GGA-PBEsol predicts that wurtzite magnesium telluride (P6_3mc) has a volume of the unit cell of 133.5 Å³ and a number of atoms in the cell of 4.

r2SCAN meta-GGA predicts that SnTa2O6 (C2/m) has a volume of the unit cell of 260.6 Å³, a number of formula units Z of 2 and a volume per atom of 14.48 Å³.

PET-OMat-S (machine-learned potential) predicts that Heusler ScPd2Sn has a volume of the unit cell (16 atoms) of 286.2 Å³.

r2SCAN+rVV10 predicts that LiPa7P4S12 (P1) has a volume of the unit cell of 558.2 Å³ and a number of formula units Z of 1.

r2SCAN meta-GGA predicts that orthorhombic B2 C2 Mg1 (Pnnm) has a volume of the unit cell of 92.00 Å³ and a number of formula units Z of 2.

HSE06 hybrid DFT gives monoclinic Li1 Na3 O4 (Cm) a volume of the unit cell of 207.1 Å³ and a number of formula units Z of 2.

r2SCAN meta-GGA gives tetragonal Ga3 La2 Mg1 Zn4 (P-4m2) a volume of the unit cell of 201.5 Å³ and a number of formula units Z of 1.

r2SCAN meta-GGA gives BaLaSiO3N (Pnma) a volume of the unit cell of 413.6 Å³ and a number of atoms in the cell of 28.